Sc$_{5}$Co$_{4}$Ga in P4/mmm, (110) surface, 8.8-Å-thick slab
functional: DFT-HSE06
density of states within about 0.2 eV of the Fermi energy: 0.298 states/eV per atom
largest local magnetic moment (spin contribution): 1.723 μ_B